Calculations on Ti [P6/mmm] (+0.75% uniaxial strain along [0001]) with MEAM (force field) yield a softest optical mode frequency at q = 0 (negative if unstable) of 76.22 cm-1.
Calculations on In₆ZnGeN₈ [P4̄2m] with r²SCAN yield a softest optical mode frequency at q = 0 (negative if unstable) of 90.97 cm-1.
Calculations on Ru₂AuAl₃ [Cmmm] with GGA-PBEsol yield a softest optical mode frequency at q = 0 (negative if unstable) of 104.0 cm-1.
In the lab, unstrained PbTiO3 (P4mm) shows a thermal conductivity of 2 W/(m K) (single crystal). Calculations on tetragonal PbTiO3 [P4mm] (+2% biaxial strain in the (110) plane) with r²SCAN yield a softest optical mode frequency at q = 0 (negative if unstable) of 91.91 cm-1 and a phonon thermal conductivity κph in the plane normal to c at 300 K of 5.512 W/m-K.
Calculations on rock-salt GaTe [Fm-3m] (+2.25% biaxial strain in the (001) plane) with LDA yield a softest optical mode frequency at q = 0 (negative if unstable) of 47.65 cm-1.
With rVV10, we obtain for Pt₃TeS₅ [Cm] (ε_[010] = +3%, uniaxial) a softest optical mode frequency at q = 0 (negative if unstable) of 56.77 cm-1.
Calculations on VCrB2 [Amm2] (at 10 GPa) with HSE12s yield a softest optical mode frequency at q = 0 (negative if unstable) of 300.8 cm-1.
With GFN1-xTB (tight binding), we obtain for SnSi₅ [P3m1] a softest optical mode frequency at q = 0 (negative if unstable) of 51.01 cm-1.
Calculations on SrAgIn2Ge [I4mm] with PET-MAD-S 1.6 (machine-learned potential) yield a softest optical mode frequency at q = 0 (negative if unstable) of 64.36 cm-1.
Calculations on ScZrN₂ [P4/mmm] (ε_[110] = -1.5%, uniaxial) with HSE yield a softest optical mode frequency at q = 0 (negative if unstable) of 246.8 cm-1.
With GGA-PBEsol, we obtain for Ir₄Ga₃Si [P4/mmm] a softest optical mode frequency at q = 0 (negative if unstable) of 25.13 cm-1.
With BEEF-vdW, we obtain for NaGaAs [C2/m] (-1% biaxial strain in the (001) plane) (remark: doubtful: the pseudopotential, basis or grid may have caused an error) a softest optical mode frequency at q = 0 (negative if unstable) of 29.23 cm-1.
With GGA-PBEsol, we obtain for MnPd₂PtO₆ [Cmmm] (-0.75% biaxial strain parallel to (001)) a softest optical mode frequency at q = 0 (negative if unstable) of 111.8 cm-1.
With r²SCAN, we obtain for Cu₃In₃SiSe₈ [P4̄] (constrained to the Cu₃Ga₃SiSe₈ lattice) a softest optical mode frequency at q = 0 (negative if unstable) of 43.56 cm-1.
With GGA-PBEsol, we obtain for SrGa₂B₂N [I4/mmm] a softest optical mode frequency at q = 0 (negative if unstable) of 105.5 cm-1.
Calculations on YLu₃Sb₂Se₂ [Cm] with GGA-PBEsol yield a softest optical mode frequency at q = 0 (negative if unstable) of 63.53 cm-1.
Calculations on In₃AlAs₂Sb₂ [P3m1] (4 GPa) with r²SCAN yield a softest optical mode frequency at q = 0 (negative if unstable) of 21.28 cm-1.
With r²SCAN, we obtain for MgTi₂Cr [P4/mmm] a softest optical mode frequency at q = 0 (negative if unstable) of 109.7 cm-1.
Calculations on Pd₂Ni₄ZnCd₅ [I4/mmm] (4.5 GPa) with r²SCAN yield a softest optical mode frequency at q = 0 (negative if unstable) of 79.36 cm-1.
With GGA-PBEsol, we obtain for NiWO4 [P2/c] (-1.5% biaxial strain in the (100) plane) (remark: not the ground state) a softest optical mode frequency at q = 0 (negative if unstable) of 101.0 cm-1.
Calculations on Li₄AgNI₂ [Immm] with PET-MAD-S 1.6 (machine-learned potential) yield a softest optical mode frequency at q = 0 (negative if unstable) of 55.95 cm-1.
With r²SCAN, we obtain for ZrSi2-type hafnium digermanide a softest optical mode frequency at q = 0 (negative if unstable) of 77.59 cm-1.
Calculations on Al₄GaN₅ [Immm] (-3.6% biaxial strain parallel to (001)) with GGA-PBEsol yield a softest optical mode frequency at q = 0 (negative if unstable) of 174.4 cm-1, an average electronic part of the relative permittivity of 5.436 and a n_avg (long-wavelength limit, mean over directions) of 2.332.
Calculations on GeSi₅ [I4̄m2] (ε_[110] = -3%, uniaxial) with r²SCAN yield a softest optical mode frequency at q = 0 (negative if unstable) of 122.0 cm-1, a lattice thermal conductivity (κxx + κyy + κzz)/3 at 300 K of 69.37 W/m-K, a phonon thermal conductivity κph in the plane normal to c at 300 K of 75.73 W/m-K and an isotopically pure lattice thermal conductivity κ_pure at 300 K, averaged over x, y and z of 77.14 W/m-K.